We ran r2SCAN meta-GGA on trigonal Ni3Pt2Sn4 intermetallic (P3m1) and found that its conventional cell volume (9 atoms) is 157.0 Å³ and its volume per atom is 17.44 Å³.